Computed values

monoclinic Cu2ZnSiTe2S2 (C2), Li replacing Zn, in the growth that favours it most | r²SCAN with HSE06 band edges | energy of defect formation with the Fermi level at the gap centre: -0.03 eV
hexagonal Zr6MnSb2 (P-62m) | r²SCAN (remark: metallic, and in good metals electrons carry most of the heat) | B/G: 1.88 | v_l: 5.07 km s⁻¹ | transverse acoustic velocity: 2.83 km s⁻¹ | average elastic wave velocity v_m: 3.15 km s⁻¹ | Θ_D: 336 K | theoretical minimum κ_L: 0.76 W/m·K
BaSnSi3O9 (P-6c2), N on O's site, site 6k at 0.42 0.28 0.25 | r²SCAN with HSE06 band edges (remark: further charges may be stable) | ZPL position for electron capture by a center of charge 0: 3.13 eV | lattice relaxation energy for electron capture by the 0 charge state: 1.35 eV | mean energy of the phonons coupled to electron capture by a center of charge 0: 84 meV | classical nonradiative multiphonon (NMP) barrier for electron capture in charge state 0: 0.59 eV | peak emission energy E_em for electron capture at charge 0 (if radiative): 1.78 eV | PL FWHM (300 K, electron capture, initial charge 0): 0.82 eV
tetragonal Hf2IrAg (P4/mmm) | GGA-PBEsol | DOS within ~0.2 eV of E_F: 0.737 states/eV per atom | average v_F: 4.075 10⁵ m/s | Voigt–Reuss–Hill shear modulus: 47.84 GPa | VRH Young's modulus: 131.7 GPa | elastic stiffness c11: 282.0 GPa | elastic stiffness c12: 105.5 GPa
Co2NiGa2 (Cmcm) | r²SCAN | stiffness coefficient c44: 44.1 GPa | stiffness coefficient c55: 132 GPa | stiffness coefficient c66: 114 GPa
monoclinic CoH6C4O6 (P21/c) | derived from the RPA on the spins' coupling (on r²SCAN+U's orbitals) (remark: too small to rank the orders) | E_FM − E_AFM for the lowest antiparallel configuration (RPA): 4.7 meV per magnetic atom
PdSnF6 (R-3), at 300 K | r²SCAN | lattice contribution to the thermal conductivity along a within one grain of size 100 nm: 3.6 W/m·K | lattice thermal conductivity along the b axis within a single 100 nm grain: 3.6 W/m·K | lattice thermal conductivity along the c axis within a single 100 nm grain: 4.9 W/m·K
VPd2Pt (P4/mmm) | SevenNet-0 (machine-learned potential) | highest Γ-point phonon frequency of the simulation cell: 207.9 1/cm | mixing enthalpy with respect to Pm-3m VPt3 and Pm-3m VPd3: -13.35 meV atom⁻¹
trigonal ScTaNb (P3m1) | HSE | calculated energy band gap: 0.00 eV
orthorhombic Zr2Ti3In3 (Immm) | r²SCAN | shear modulus G: 48.8 GPa | Young's modulus of elasticity: 125 GPa | transverse contraction ratio: 0.29 | theoretical density: 6.83 g cm⁻³ | inverse volume compressibility: 97.1 GPa | universal anisotropy factor A_U: 1.4
orthorhombic RbBF4(1 0 0) surface (Pnma), terminated by F (out of 3 F), with B, 2 F (out of 3 F) and F beneath | r²SCAN | position of filled surface states above the valence band edge: 0.60 eV | tensile surface stress τ averaged over in-plane directions: 0.1 N/m
orthorhombic MgZnSe2 (Pmn21) | r²SCAN and r²SCAN+rVV10 | highest linear electro-optical (Pockels) coefficient: 1.80 pm/V | largest product of the cubed refractive index and the Pockels coefficient: 21.6 pm/V | max. EO figure of merit n³r/ε_r (ε_r parallel to the field): 2.71 pm/V
C6H12N4O6 (P21/c) | r²SCAN+rVV10 | energy above the convex hull: 96 meV atom⁻¹ | energy of cohesion: 4.59 eV per atom | theoretical density: 1.53 g cm⁻³
cubic Ti6In2H (Fm-3m) | r²SCAN | ε_2^inter(3 eV): 12 | ε_2^inter(5 eV): 7.7
monoclinic KMn(CN)3 (P21/c) | r²SCAN shifted to the HSE06 gap | static refractive index n(0): 1.95 | optical permittivity ε_opt: 3.80 | index of refraction at 589 nm: 2.44 | zero-frequency electronic birefringence Δn(0): 0.091 | birefringence (λ = 589 nm): 0.315 | direct-transition absorption onset at α = 1 × 10⁴ cm⁻¹: 2.14 eV
Te2Se (C2), temperature: 300, bands: hse06, carriers: holes, doping: 19 | strained cells' stresses (r²SCAN) | longitudinal modulus C_L as entered in AMSET: 30 GPa
tetragonal Sr2CaGa (I-4) | r²SCAN | magnetization M: 0.12 μB per atom
orthorhombic ZnSnAsP(0 1 1) surface (I212121), terminated by a half-occupied layer of As, with Zn beneath, from the bulk band edges | r²SCAN | CBM depth below vacuum: 3.95 eV
1T-NbS2 | r²SCAN+D3(BJ) | heat of formation: -1.24 eV per atom [experiment: NbS2 (phase not stated): formation enthalpy = -356 kJ/mol (298.15 K)]
NiSi (Pmmn) | r²SCAN | min. optical phonon freq. at Γ (imag. as negative): 185.6 1/cm
orthorhombic Cs2NaLuAs2 (Ibam) | r²SCAN+rVV10 shifted to the HSE06 gap | calculated absorption edge offset above E_g: 0.40 eV | direct-transition absorption onset at α = 10 × 10⁴ cm⁻¹: 2.79 eV | direct optical absorption coefficient α at λ = 589 nm: 0.00 per μm | ideal solar cell efficiency η (thickness L = 0.5 μm, direct absorption): 12.4 %
Sr2Cu4Al5 (Fmmm) | r²SCAN | ε_2^inter(3 eV): 11 | ε_2^inter(5 eV): 4.7
Ni9AlGe2 (P4/mmm) | r²SCAN | relative change in magnetic moment per unit volumetric strain, (dM/M)/(dV/V): 1.24 | inverse volume compressibility: 210 GPa
Au2AgGe (Fm-3m) | r²SCAN | germanium 4p occupation number per atom: 2.9 | occupied Ge 4p band centre relative to E_F: -4.10 eV
La3PS6 (Cmc21) | HSE | calculated minimum direct energy gap: 2.72 eV | bandgap calculated with spin–orbit coupling (SOC): 2.67 eV
SrCuZn(PO4)2 (P-1) | HSE | calculated minimum direct energy gap: 4.27 eV
CoCrO4 (I41md) | r²SCAN+U | heat of formation: -1.48 eV per atom
ScRu2Al2 (P4/mbm) | r²SCAN | EFG tensor eigenvalue V_zz for Sc: 6.89 ×10²¹ V/m² | Sc quadrupolar asymmetry parameter η_Q: 0.00 | magnitude of e²qQ/h at the Sc site: 36.6 MHz | highest Sc NQR frequency: 7.85 MHz | EFG tensor eigenvalue V_zz for Ru: 8.74 ×10²¹ V/m² | Ru quadrupolar asymmetry parameter η_Q: 0.91
tetragonal SrHfO3 (P4mm) | r²SCAN | effective hole mass parallel to the ab plane: 2.1 m0 | m_h* along c: 1.9 m0
orthorhombic CoGaGe2 (Cmcm) | r²SCAN | density of states at the Fermi energy: 0.32 per eV per atom
AuCu2VSe4 (P-42m) | r²SCAN | electron effective mass m*: 1.54 m0
tetragonal Mg2HgZn2Se5 (I-4m2) | r²SCAN+rVV10 | shear modulus G: 20 GPa | Young's modulus of elasticity: 53 GPa